First-principles data

We ran DFT-r2SCAN on OsNbO4 (C2/m) and found that its unit-cell volume (Z = 4) is 270.0 Å³ and its volume per atom is 11.25 Å³.
When ScAlN2 (P-6m2) is calculated with DFT (LDA), the unit-cell volume is 45.14 Å³ and the number of formula units Z is 1.
We ran DFT-r2SCAN on Zn2Sn2As3P (C2) and found that its unit-cell volume (16 atoms) is 393.3 Å³ and its volume per atom is 24.58 Å³.
We ran PET-OMAD-S (machine-learned potential) on BiAs (R3m) and found that its unit-cell volume (hexagonal axes, Z = 3) is 164.4 Å³.
We ran r2SCAN+rVV10 on Bi2SiSe5 (P21/c) and found that its unit-cell volume is 939.2 Å³ and its number of atoms in the cell is 32.
When AuAlSe2 (R-3m) is calculated with PET-OMat-S+D3(BJ) (machine-learned potential), the unit-cell volume (hexagonal axes, Z = 3) is 270.4 Å³.
We ran DFT-PBEsol on ZnBeAsH (P3m1) and found that its unit-cell volume (Z = 1) is 47.88 Å³.
We ran DFT-r2SCAN on HfSi3Ge3C7 (Cm) and found that its unit-cell volume is 329.2 Å³ and its number of formula units Z is 2.
When PbSi4C5 (P3m1) is calculated with GFN1-xTB (tight binding), the unit-cell volume is 123.2 Å³ and the number of atoms in the cell is 10.
We ran DFT-PBEsol on Ti3N (R-3c) and found that its unit-cell volume (hexagonal axes) is 322.2 Å³, its number of atoms in the cell is 24 and its volume per atom is 13.43 Å³.
We ran r2SCAN+rVV10 on YSc6NI12 (R-3) and found that its unit-cell volume (hexagonal axes) is 1889 Å³ and its number of atoms in the cell is 60.
We ran MACE-MPA-0+D3(BJ) (machine-learned potential) on Ga2SeS (P2/m) and found that its unit-cell volume is 188.2 Å³ and its number of formula units Z is 2.
When Mn5SnO8 (I-4m2) is calculated with r2SCAN+U, the unit-cell volume is 332.6 Å³ and the number of atoms in the cell is 28.
When Ba2CaTaO6 (C2/m) is calculated with DFT-r2SCAN, the unit-cell volume (Z = 2) is 307.5 Å³.
When In3Al2P3As2 (R3m) is calculated with GFN1-xTB (tight binding), the unit-cell volume (hexagonal axes) is 734.3 Å³ and the number of formula units Z is 3.
When Ba2LaTaO6 (Cmc21) is calculated with DFT-r2SCAN, the unit-cell volume is 766.0 Å³, the number of atoms in the cell is 40 and the volume per atom is 19.15 Å³.
When BaY (P-6m2) is calculated with DFT (LDA), the unit-cell volume (2 atoms) is 74.69 Å³.
When Sb2O2BrI (P4mm) is calculated with PBE+D3(BJ), the unit-cell volume is 127.9 Å³ and the number of formula units Z is 1.
We ran SG4 on Ba2STe (P4/mmm) and found that its unit-cell volume is 148.3 Å³, its number of formula units Z is 1 and its volume per atom is 37.08 Å³.
We ran DFT-r2SCAN on Y5HfN4 (C2/m) and found that its unit-cell volume is 346.0 Å³ and its number of atoms in the cell is 20.
When Li3MoO3F3 (R3) is calculated with DFT-HSE06, the unit-cell volume (hexagonal axes, 30 atoms) is 308.7 Å³.
When Mg2TaAlB8 (P6/mmm) is calculated with DFT-HSE06, the unit-cell volume is 109.2 Å³ and the number of atoms in the cell is 12.
When Mg2WMoO8 (C2) is calculated with PET-OMat-S (machine-learned potential), the unit-cell volume is 322.2 Å³ and the number of formula units Z is 2.
We ran r2SCAN+U on garnet-type Co3Al2Si3O12 and found that its unit-cell volume (160 atoms) is 1504 Å³.